Computed values

compound  method  remark  Allen-Feldman thermal conductivity (100 K) [W/(m K)]  Allen-Feldman thermal conductivity (150 K) [W/(m K)]  Allen-Feldman thermal conductivity (200 K) [W/(m K)]  Allen-Feldman thermal conductivity (250 K) [W/(m K)]  Allen-Feldman thermal conductivity (400 K) [W/(m K)]  Allen-Feldman thermal conductivity (500 K) [W/(m K)]
amorphous GeO$_{2}$–Ta$_{2}$O$_{5}$ (66.7 mol% GeO$_{2}$, 33.3 mol% Ta$_{2}$O$_{5}$)  r²SCAN+rVV10  a learned potential made the glass; this method failed its lab check; its conductivities tend to be low  0.350  0.454  0.523  0.573  0.660  0.690